{"compound": "amorphous Si66Al34 oxynitride with 35% N", "method": "r2SCAN+rVV10", "remark": "a learned potential made the glass", "vibrational entropy at 300 K [k_B per atom]": 1.48, "zero-point energy [meV/atom]": 103}
{"compound": "melt-quenched amorphous Al0.8Si0.14Zr0.06O1.6", "method": "r2SCAN+rVV10", "remark": "a learned potential made the glass", "vibrational entropy at 300 K [k_B per atom]": 1.61, "zero-point energy [meV/atom]": 91.9}
{"compound": "melt-quenched amorphous Ge0.22Sb0.2Se0.19S0.39", "method": "r2SCAN+rVV10", "remark": "a learned potential made the glass", "vibrational entropy at 300 K [k_B per atom]": 4.44, "zero-point energy [meV/atom]": 32.3}
{"compound": "melt-quenched amorphous Si0.74Li0.2Ca0.06O1.64", "method": "r2SCAN+rVV10", "remark": "a learned potential made the glass", "vibrational entropy at 300 K [k_B per atom]": 1.80, "zero-point energy [meV/atom]": 98.3}